DFT results

ScMg3Co8 (P3m1) was studied in DFT-r2SCAN, where its magnetic moment per formula unit equals 12.15 μB.

Within r2SCAN+U, MgBe4O5 (#36) is found to have a M_tot per f.u. of 0.00 μB.

SrO2 (I4/mmm) was studied in DFT-r2SCAN, where its magnetic moment per formula unit equals 0.00 μB.

Within LAK, PbFeC2O6 (#166) (remark: another spin order may be lower) is found to have a total magnetic moment of 4.0 μB per formula unit.

Within DFT-r2SCAN, Ca4Bi2O9 (P-3c1) is found to have a total spin moment of 0.00 μB per formula unit.

UTaTe8 (#124) was studied in DFT-r2SCAN (remark: the magnetic order is undecided), where its magnetic moment equals 0.00 μB/formula unit.

Within DFT-r2SCAN, Ti6PdIn (#200) is found to have a total spin moment of 0.00 μB per formula unit.

NaSr6O6(O2) (#14) was studied in DFT-r2SCAN (remark: the magnetic order is undecided), where its total spin moment equals 1.00 μB per formula unit.